Simulation summary

[r²SCAN] monoclinic EuSO₄ in P2₁/m: maximum magnetic moment on an individual atom = 6.79 μB, magnetization = 1.05 T, lowest energy among non-FM spin configurations, referenced to FM = 1 meV per magnetic atom
[PBE] orthorhombic KCeZn₄Ge₄ in Cmmm: maximum magnetic moment on an individual atom = 0.96 μB, magnetization = 0.00 T, absolute DOS spin polarization at E_F = 0.0 %, lowest energy among non-FM spin configurations, referenced to FM = -1 meV per magnetic atom
[r2SCAN+rVV10] tetragonal CsCu₃O₄ in P4/mmm: maximum magnetic moment on an individual atom = 0.53 μB, magnetization = 0.00 T, lowest energy among non-FM spin configurations, referenced to FM = -97 meV per magnetic atom
[r²SCAN] monoclinic Mn₃FeBeB₃ in Pm: maximum magnetic moment on an individual atom = 2.31 μB, magnetization = 1.42 T, absolute DOS spin polarization at E_F = 29 %, lowest energy among non-FM spin configurations, referenced to FM = 84 meV per magnetic atom